amorphous 54.8SnO2-19In2O3-26.2ZnO (mol%)
functional: r2SCAN meta-GGA
remark: a learned potential made the glass
zero-frequency dielectric constant: 16.860

GaAlP2 [No. 115]
functional: r2SCAN+rVV10
bulk elastic modulus: 91 GPa

RbMgMoCl6 [No. 149]
functional: r2SCAN+U+rVV10
formation enthalpy: -1.82 eV atom⁻¹

Y3P2Se [No. 139]
functional: r2SCAN meta-GGA
g(EF): 0.25 per eV per atom